When AuRhS2 in R-3m, No. 166 is calculated with HSE06, the unit-cell volume (hexagonal axes) is 227.2 Å³, the number of atoms in the cell is 12 and the volume per atom is 18.93 Å³. We ran PBEsol on Zn2SSe in R-3m and found that its unit-cell volume (hexagonal axes) is 204.8 Å³ and its number of formula units Z is 3. When Cu3AsTe2Se2 in C2, No. 5 is calculated with LDA, the unit-cell volume (Z = 2) is 375.9 Å³. We ran r2SCAN+rVV10 on CeNb2Sb4 in Cmmm, No. 65 and found that its unit-cell volume is 375.3 Å³ and its number of atoms in the cell is 14.